Simulation summary

| crystal | space group | case | functional | result |
|---|---|---|---|---|
| KCr$_{3}$O$_{8}$ | C2/m | - | DFT-PBE | density ρ 2.84 g/cm^3; E$_{compound}$ − E$_{competing}$ phases -46 meV atom⁻¹; cohesive energy (E$_{coh}$) 5.12 eV atom⁻¹ |
| ZnFe$_{4}$CrO$_{8}$ | I$\bar{4}$m2 | - | r²SCAN+U | density ρ 5.13 g/cm^3; E$_{compound}$ − E$_{competing}$ phases 135 meV atom⁻¹ |
| Hg$_{4}$TaCl$_{6}$ | Cmcm | - | r²SCAN+rVV10 | density ρ 6.86 g/cm^3; E$_{compound}$ − E$_{competing}$ phases -13 meV atom⁻¹; cohesive energy (E$_{coh}$) 2.79 eV atom⁻¹; total density of states (TDOS) at E$_{F}$ 0.06 per eV per atom |
| Ba₂CuSbO₆ | Fm3̄m | - | DFT (r2SCAN) | density ρ 7.01 g/cm^3; cohesive energy (E$_{coh}$) 4.76 eV atom⁻¹; total density of states (TDOS) at E$_{F}$ 0.05 per eV per atom |
| La6Mg22Al | Fm-3m | - | DFT (r2SCAN) | density ρ 3.03 g/cm^3; E$_{compound}$ − E$_{competing}$ phases 49 meV atom⁻¹; cohesive energy (E$_{coh}$) 2.34 eV atom⁻¹; total density of states (TDOS) at E$_{F}$ 0.84 per eV per atom |
| CoRhGe | Cmcm | - | DFT-PBEsol | density ρ 10.22 g/cm^3; total density of states (TDOS) at E$_{F}$ 0.64 per eV per atom |
| WRu$_{3}$Ga$_{2}$ | I4/mmm | - | DFT (r2SCAN) | density ρ 12.44 g/cm^3; E$_{compound}$ − E$_{competing}$ phases -25 meV atom⁻¹; cohesive energy (E$_{coh}$) 5.74 eV atom⁻¹; total density of states (TDOS) at E$_{F}$ 0.166 per eV per atom |
| GdRh3Se | Pm-3m | - | DFT (r2SCAN) | density ρ 9.36 g/cm^3; E$_{compound}$ − E$_{competing}$ phases 622 meV atom⁻¹; cohesive energy (E$_{coh}$) 4.82 eV atom⁻¹; total density of states (TDOS) at E$_{F}$ 1.04 per eV per atom |
| RbZn4As3 | P4/mmm | - | r²SCAN+rVV10 | density ρ 5.42 g/cm^3; E$_{compound}$ − E$_{competing}$ phases -18 meV atom⁻¹; cohesive energy (E$_{coh}$) 2.48 eV atom⁻¹ |
| PbF$_{3}$ | R$\bar{3}$ | - | r²SCAN+rVV10 | density ρ 8.14 g/cm^3; cohesive energy (E$_{coh}$) 3.77 eV atom⁻¹ |
| RbBF$_{4}$ | F$\bar{4}$3m | - | DFT (r2SCAN) | density ρ 2.86 g/cm^3 |
| AuVF$_{7}$ | Cm | - | r²SCAN+U | density ρ 4.62 g/cm^3 |
| double perovskite Ca$_{2}$CrWO$_{6}$ | - | - | DFT-PBE | density ρ 5.96 g/cm^3; E$_{compound}$ − E$_{competing}$ phases 35 meV atom⁻¹; cohesive energy (E$_{coh}$) 6.01 eV atom⁻¹; total density of states (TDOS) at E$_{F}$ 0.22 per eV per atom |
| tetragonal Na$_{3}$SbS$_{4}$ | P$\bar{4}$2$_{1}$c | - | DFT-PBE | density ρ 2.74 g/cm^3; E$_{compound}$ − E$_{competing}$ phases 4 meV atom⁻¹; cohesive energy (E$_{coh}$) 3.05 eV atom⁻¹ |
| K4AgInTe4 | I222 | - | r²SCAN+rVV10 | density ρ 3.99 g/cm^3; cohesive energy (E$_{coh}$) 2.91 eV atom⁻¹ |
| In$_{2}$Bi | R$\bar{3}$m | - | DFT (r2SCAN) | density ρ 8.38 g/cm^3; cohesive energy (E$_{coh}$) 2.37 eV atom⁻¹; total density of states (TDOS) at E$_{F}$ 0.43 per eV per atom |
| Ba3RhSe5 | P63/mcm | no spin | DFT (r2SCAN) | density ρ 5.96 g/cm^3; cohesive energy (E$_{coh}$) 4.33 eV atom⁻¹; total density of states (TDOS) at E$_{F}$ 0.07 per eV per atom |
| PbSnOF$_{2}$ | C2/m | - | r²SCAN+rVV10 | density ρ 6.76 g/cm^3; E$_{compound}$ − E$_{competing}$ phases 99 meV atom⁻¹; cohesive energy (E$_{coh}$) 4.28 eV atom⁻¹ |
| FeHfF$_{6}$ | P$\bar{1}$ | - | DFT (r2SCAN) | density ρ 4.79 g/cm^3; E$_{compound}$ − E$_{competing}$ phases 19 meV atom⁻¹; cohesive energy (E$_{coh}$) 5.45 eV atom⁻¹ |
| Cr$_{3}$AlB$_{2}$ | Pmmn | - | DFT (r2SCAN) | density ρ 5.73 g/cm^3; E$_{compound}$ − E$_{competing}$ phases 39 meV atom⁻¹; cohesive energy (E$_{coh}$) 4.73 eV atom⁻¹; total density of states (TDOS) at E$_{F}$ 0.49 per eV per atom |
| CsTl$_{4}$Br$_{5}$ | C2/m | - | DFT-PBE | density ρ 5.47 g/cm^3; E$_{compound}$ − E$_{competing}$ phases 5 meV atom⁻¹; cohesive energy (E$_{coh}$) 2.63 eV atom⁻¹ |
| Y$_{2}$MnRuO$_{7}$ | Imma | - | r²SCAN+U | density ρ 5.84 g/cm^3; E$_{compound}$ − E$_{competing}$ phases -7 meV atom⁻¹; total density of states (TDOS) at E$_{F}$ 0.08 per eV per atom |
| Ba2BiNbO6 | R-3 | - | DFT (r2SCAN) | density ρ 7.08 g/cm^3; E$_{compound}$ − E$_{competing}$ phases 22 meV atom⁻¹; cohesive energy (E$_{coh}$) 5.68 eV atom⁻¹ |
| Rb$_{4}$Bi$_{2}$O$_{5}$ | P2$_{1}$/m | - | r²SCAN+rVV10 | density ρ 5.43 g/cm^3; E$_{compound}$ − E$_{competing}$ phases 9 meV atom⁻¹; cohesive energy (E$_{coh}$) 3.57 eV atom⁻¹ |
| Sr$_{2}$Si | P2$_{1}$/c | - | DFT (r2SCAN) | density ρ 3.05 g/cm^3; cohesive energy (E$_{coh}$) 3.16 eV atom⁻¹ |
| YNi$_{12}$ | I4/mmm | - | DFT (r2SCAN) | density ρ 8.56 g/cm^3; E$_{compound}$ − E$_{competing}$ phases 46 meV atom⁻¹; cohesive energy (E$_{coh}$) 4.70 eV atom⁻¹; total density of states (TDOS) at E$_{F}$ 1.47 per eV per atom |
| Ca$_{2}$Ir$_{3}$Pt$_{3}$B$_{4}$ | P6/mmm | - | DFT (r2SCAN) | density ρ 13.01 g/cm^3; cohesive energy (E$_{coh}$) 6.22 eV atom⁻¹; total density of states (TDOS) at E$_{F}$ 0.30 per eV per atom |
| RbHgBi | P6$_{3}$/mmc | - | r²SCAN+rVV10 | density ρ 7.14 g/cm^3; E$_{compound}$ − E$_{competing}$ phases -23 meV atom⁻¹; cohesive energy (E$_{coh}$) 1.75 eV atom⁻¹; total density of states (TDOS) at E$_{F}$ 0.06 per eV per atom |
| CuTeCl | P4$_{1}$22 | - | r²SCAN+rVV10 | density ρ 4.94 g/cm^3; cohesive energy (E$_{coh}$) 3.08 eV atom⁻¹ |
| ZrZnAl | Imma | - | DFT (r2SCAN) | density ρ 5.97 g/cm^3; E$_{compound}$ − E$_{competing}$ phases -5 meV atom⁻¹; cohesive energy (E$_{coh}$) 4.10 eV atom⁻¹; total density of states (TDOS) at E$_{F}$ 0.48 per eV per atom |
| Dy8Ge5C2 | I-4 | - | DFT (r2SCAN) | density ρ 8.55 g/cm^3; E$_{compound}$ − E$_{competing}$ phases 49 meV atom⁻¹; total density of states (TDOS) at E$_{F}$ 0.55 per eV per atom |
| K2PdTe | P63/mmc | - | DFT-PBE | density ρ 4.17 g/cm^3; E$_{compound}$ − E$_{competing}$ phases 222 meV atom⁻¹; cohesive energy (E$_{coh}$) 2.52 eV atom⁻¹; total density of states (TDOS) at E$_{F}$ 0.04 per eV per atom |